Simulation summary

| formula | symmetry | system | method | remark | result |
|---|---|---|---|---|---|
| Mo2Mg2C | P-3m1, trigonal | - | DFT-r2SCAN | - | crystallographic density Dx 5.28 g/cm^3; cohesive energy Ec 4.45 eV per atom; density of states at the Fermi level 0.737 per eV per atom |
| Sn4AuPt | P4/mmm, tetragonal | - | DFT-r2SCAN | - | bulk modulus K 87 GPa |
| Cd(0001)/BaO-terminated BaSnO3(001) | - | - | r2SCAN+rVV10 with HSE06 band edges | - | n-type Schottky barrier -0.0906 eV |
| Co2MnGe | Fm-3m | neutral Mn vacancy, Mn-rich | DFT-r2SCAN | ends as Co on Mn's site beside a vacancy of Co | unrelaxed defect formation energy 2.62 eV; net magnetic moment change Δμ -0.8 μ_B |
| CsSbP2O8 | P-3, trigonal | Ge at the Sb position | DFT-HSE06 | further charges may be stable | (0/-) acceptor level above the valence band 1.06 eV; (0/-) acceptor level below the conduction band 4.18 eV |
| Pt3Mg2O8 | C2/m, monoclinic | Cl at the O position, 4i site at (0.4, 0, 0.63) | r2SCAN with HSE06 band edges | further charges may be stable | (+/0) donor level above the valence band 1.99 eV; (+/0) donor level below the conduction band 1.06 eV |
| BiGeTe3 | P-31m, trigonal | - | perturbation theory (r2SCAN) | - | high-frequency dielectric constant used as input to AMSET 14.8 |
| BaCu2In | R-3m | - | DFT-r2SCAN | - | PDOS(EF) of barium 5d orbitals per eV per atom of Ba 0.69; PDOS(EF) of copper 3d orbitals per eV per atom of Cu 0.12; PDOS(EF) of indium 5s orbitals per eV per atom of In 0.037; PDOS(EF) of indium 5p orbitals per eV per atom of In 0.84 |
| In4Ti5 | I4/mmm, tetragonal | - | DFT-HSE06 | doubtful: it includes the strain energy of another functional's geometry | E_f -0.15 eV per atom |
| LaAg3Sn2 | C2/m | - | DFT-r2SCAN | - | real part of the dielectric function at 633 nm 1.1; optical dielectric constant (imaginary part, 633 nm) 24 |
| stibnite Sb2S3 | Pnma | - | r2SCAN+rVV10 | - | hole eff. mass (directional harmonic avg.) 0.701 m0 |
| MgCaSi2O6 | C2/c, monoclinic | O vacancy, 8f site at (0.13, 0.1, 0.69) | r2SCAN with HSE06 band edges | further charges may be stable | FWHM at 300 K of the luminescence from hole capture by a centre of charge 0 0.89 eV |